compound; symmetry; theory; lowest optical phonon at the zone centre (negative if imaginary) [cm⁻¹]
MgPt3In2; No. 164; MACE-MPA-0 (machine-learned potential); 41.49